Simulation summary

monoclinic In₂Sn₂Se₅ in C2/m by r2SCAN + spin-orbit coupling => valence-band spin splitting Δ_v 0.00 meV, linear spin-splitting coefficient for holes 0.00 eV Å, spin splitting Δ_CB 0.00 meV, conduction-band spin-splitting coefficient α 0.00 eV Å
monoclinic La₂GaAlO₆ in C2/m by r2SCAN + spin-orbit coupling => valence-band spin splitting Δ_v 0.00 meV, linear spin-splitting coefficient for holes 0.00 eV Å, spin splitting Δ_CB 0.00 meV, conduction-band spin-splitting coefficient α 0.00 eV Å
monoclinic Hg₃H₂As₂O₈ in C2/c by r2SCAN + spin-orbit coupling => valence-band spin splitting Δ_v 0.00 meV, linear spin-splitting coefficient for holes 0.00 eV Å, spin splitting Δ_CB 0.00 meV, conduction-band spin-splitting coefficient α 0.00 eV Å
orthorhombic Tl₂MgBrCl₃ in Immm by r2SCAN + spin-orbit coupling => valence-band spin splitting Δ_v 0.00 meV, linear spin-splitting coefficient for holes 0.00 eV Å, spin splitting Δ_CB 0.00 meV, conduction-band spin-splitting coefficient α 0.00 eV Å
Li4Ge5O12 in P-1 by r2SCAN + spin-orbit coupling => valence-band spin splitting Δ_v 0.00 meV, linear spin-splitting coefficient for holes 0.00 eV Å, spin splitting Δ_CB 0.00 meV, conduction-band spin-splitting coefficient α 0.00 eV Å
rhombohedral Bi₂Se₃ in R-3c by r2SCAN + spin-orbit coupling => valence-band spin splitting Δ_v 0.00 meV, linear spin-splitting coefficient for holes 0.00 eV Å, spin splitting Δ_CB 0.00 meV, conduction-band spin-splitting coefficient α 0.00 eV Å
monoclinic Rb₅H₃Cl₂ in C2/m by r2SCAN + spin-orbit coupling => valence-band spin splitting Δ_v 0.00 meV, linear spin-splitting coefficient for holes 0.00 eV Å, spin splitting Δ_CB 0.00 meV, conduction-band spin-splitting coefficient α 0.00 eV Å
monoclinic Na₂B₂S₇ in C2/c by r2SCAN + spin-orbit coupling => valence-band spin splitting Δ_v 0.00 meV, linear spin-splitting coefficient for holes 0.00 eV Å, spin splitting Δ_CB 0.00 meV, conduction-band spin-splitting coefficient α 0.00 eV Å
ZnAl2(SeO3)4 in Pc by r2SCAN + spin-orbit coupling => valence-band spin splitting Δ_v 0.00 meV, spin splitting Δ_CB 10 meV, conduction-band spin-splitting coefficient α 0.06 eV Å
orthorhombic Sr₄V₂O₄(Se₂O₅)(SeO₃)₄ in Fdd2 by r2SCAN + spin-orbit coupling => valence-band spin splitting Δ_v 0.00 meV, spin splitting Δ_CB 8 meV
monoclinic SrHI₂ in C2/m by r2SCAN + spin-orbit coupling => valence-band spin splitting Δ_v 0.00 meV, linear spin-splitting coefficient for holes 0.00 eV Å, spin splitting Δ_CB 0.00 meV, conduction-band spin-splitting coefficient α 0.00 eV Å
monoclinic Bi₂O₃ by r2SCAN + spin-orbit coupling => valence-band spin splitting Δ_v 0.00 meV, linear spin-splitting coefficient for holes 0.00 eV Å, spin splitting Δ_CB 0.00 meV, conduction-band spin-splitting coefficient α 0.00 eV Å
orthorhombic AuInSnS₃ in Cmcm by r2SCAN + spin-orbit coupling => valence-band spin splitting Δ_v 0.00 meV, linear spin-splitting coefficient for holes 0.00 eV Å, spin splitting Δ_CB 0.00 meV, conduction-band spin-splitting coefficient α 0.00 eV Å
Cd(HF)(AsF6)2 in P21/c by r2SCAN + spin-orbit coupling => valence-band spin splitting Δ_v 0.00 meV, linear spin-splitting coefficient for holes 0.00 eV Å, spin splitting Δ_CB 0.00 meV, conduction-band spin-splitting coefficient α 0.00 eV Å
C9H6OS in Pc by r2SCAN + spin-orbit coupling => valence-band spin splitting Δ_v 0.00 meV, spin splitting Δ_CB 0.00 meV
trigonal AgHgRhF₆ in P-31c by r2SCAN + spin-orbit coupling => valence-band spin splitting Δ_v 0.00 meV, linear spin-splitting coefficient for holes 0.00 eV Å, spin splitting Δ_CB 0.00 meV, conduction-band spin-splitting coefficient α 0.00 eV Å
cubic Rb₄PbMg₃F₁₂ in Im-3m by r2SCAN + spin-orbit coupling => valence-band spin splitting Δ_v 0.00 meV, linear spin-splitting coefficient for holes 0.00 eV Å, spin splitting Δ_CB 0.00 meV, conduction-band spin-splitting coefficient α 0.00 eV Å
rhombohedral Ba₃V₂S₈ in R-3m by r2SCAN + spin-orbit coupling => valence-band spin splitting Δ_v 0.00 meV, linear spin-splitting coefficient for holes 0.00 eV Å, spin splitting Δ_CB 0.00 meV, conduction-band spin-splitting coefficient α 0.00 eV Å
orthorhombic Na₂AlBr₅ in Cmcm by r2SCAN + spin-orbit coupling => valence-band spin splitting Δ_v 0.00 meV, linear spin-splitting coefficient for holes 0.00 eV Å, spin splitting Δ_CB 0.00 meV, conduction-band spin-splitting coefficient α 0.00 eV Å
hexagonal Ba₃Sr₃As₂P₄ in P-62m by r2SCAN + spin-orbit coupling => valence-band spin splitting Δ_v 0.00 meV, linear spin-splitting coefficient for holes 0.14 eV Å, spin splitting Δ_CB 0.00 meV
rhombohedral Li₂UZrO₆ in R3 by r2SCAN + spin-orbit coupling => valence-band spin splitting Δ_v 73 meV, spin splitting Δ_CB 18 meV, conduction-band spin-splitting coefficient α 0.08 eV Å
rhombohedral FrK₂Ag₃P₂ in R-3m by r2SCAN + spin-orbit coupling => valence-band spin splitting Δ_v 0.00 meV, linear spin-splitting coefficient for holes 0.00 eV Å, spin splitting Δ_CB 0.00 meV, conduction-band spin-splitting coefficient α 0.00 eV Å
rhombohedral TlPF₆ in R-3m by r2SCAN + spin-orbit coupling => valence-band spin splitting Δ_v 0.00 meV, linear spin-splitting coefficient for holes 0.00 eV Å, spin splitting Δ_CB 0.00 meV, conduction-band spin-splitting coefficient α 0.00 eV Å
SrCu2GeS4 in I-42m by r2SCAN + spin-orbit coupling => valence-band spin splitting Δ_v 0.00 meV, spin splitting Δ_CB 0.00 meV
monoclinic Rb₂SrP₂O₇ in C2/c by r2SCAN + spin-orbit coupling => valence-band spin splitting Δ_v 0.00 meV, linear spin-splitting coefficient for holes 0.00 eV Å, spin splitting Δ_CB 0.00 meV, conduction-band spin-splitting coefficient α 0.00 eV Å
RbKGa3 in I4/mmm by r2SCAN + spin-orbit coupling => valence-band spin splitting Δ_v 0.00 meV, linear spin-splitting coefficient for holes 0.00 eV Å, spin splitting Δ_CB 0.00 meV, conduction-band spin-splitting coefficient α 0.00 eV Å
monoclinic Tl₂HgUS₄ in P2/m by r2SCAN + spin-orbit coupling => valence-band spin splitting Δ_v 0.00 meV, linear spin-splitting coefficient for holes 0.00 eV Å, spin splitting Δ_CB 0.00 meV, conduction-band spin-splitting coefficient α 0.00 eV Å
monoclinic GaSe in C2/m by r2SCAN + spin-orbit coupling => valence-band spin splitting Δ_v 0.00 meV, linear spin-splitting coefficient for holes 0.00 eV Å, spin splitting Δ_CB 0.00 meV, conduction-band spin-splitting coefficient α 0.00 eV Å
triclinic Rb₂Cr₂O₇ by r2SCAN + spin-orbit coupling => valence-band spin splitting Δ_v 0.00 meV, linear spin-splitting coefficient for holes 0.00 eV Å, spin splitting Δ_CB 0.00 meV, conduction-band spin-splitting coefficient α 0.00 eV Å
AgSb(PO4)2 in P-3 by r2SCAN + spin-orbit coupling => valence-band spin splitting Δ_v 0.00 meV, linear spin-splitting coefficient for holes 0.00 eV Å, spin splitting Δ_CB 0.00 meV, conduction-band spin-splitting coefficient α 0.00 eV Å
monoclinic CsKCdBr₄ in P2₁/m by r2SCAN + spin-orbit coupling => valence-band spin splitting Δ_v 0.00 meV, linear spin-splitting coefficient for holes 0.00 eV Å, spin splitting Δ_CB 0.00 meV, conduction-band spin-splitting coefficient α 0.00 eV Å
trigonal SrGaSnH in P3m1 by r2SCAN + spin-orbit coupling => valence-band spin splitting Δ_v 0.00 meV, spin splitting Δ_CB 9 meV